crystal	symmetry	system	functional	remark	result
Mg2Pt9Au	P4/mmm	-	rev-vdW-DF2	-	ΔH_f -0.38 eV/atom
InAlO2	R-3m	-	r2SCAN	-	EFG V_zz (O) 1.53 ×10²¹ V/m²; electric field gradient asymmetry η at the oxygen nucleus 0.00; modulus of the oxygen nuclear quadrupole coupling e²Qq/h 0.944 MHz; highest O NQR frequency 0.283 MHz
Ca5As4	Cmce	-	r²SCAN+rVV10 shifted to the HSE06 gap	-	refractive index n along [100] at λ = 589 nm 3.30; refractive index n_b at 589 nm 3.22; RI at 589 nm (along c) 3.30
Ba6Co2ON6	R-3	-	r2SCAN	has imaginary modes	softest phonon mode frequency (negative if unstable) -61 cm-1; highest phonon frequency ω_max 770 cm-1
ordered Si0.5Sn0.25Ge0.25	Cc	-	SevenNet-0 (machine-learned potential)	without LO-TO splitting	highest phonon wavenumber at q = 0 (without LO–TO splitting) 430 cm-1
YMgPt2Zn2	P-3m1	-	r2SCAN	-	EFG V_zz (Zn) 7.55 ×10²¹ V/m²; electric field gradient asymmetry η at the zinc nucleus 0.00; modulus of the zinc nuclear quadrupole coupling e²Qq/h 22.3 MHz; highest Zn NQR frequency 6.69 MHz
Cs3TaS4	I-43m	-	PET-OMat-S (machine-learned potential)	-	lowest q = 0 optical phonon frequency ν_opt (minus sign if imaginary) 27.65 cm-1
ZrRhAu	I4mm	-	r2SCAN	-	near-Fermi-level density of states (DOS, window half-width ≈ 0.2 eV) 0.592 states/eV per atom; Fermi velocity averaged over the Fermi surface 3.029 10⁵ m/s
NaAuSe	P6_3/mmc	-	r2SCAN	-	V/N 23.0 Å3/atom
C5Ge4Si3	P3m1	-	sX-LDA	-	calculated bandgap energy 0.00 eV
melt-quenched amorphous Hf-Mg-O-N (cation ratio Hf:Mg = 53:47, N/(N+O) = 0.15)	-	-	r2SCAN	a learned potential made the glass	total dielectric constant (electronic + ionic) 17.3
C10H8I2N2Pt	C2/c	at p = 1.5 GPa	r²SCAN+D3(BJ)-ATM	doubtful	m_e* 2.55 m_e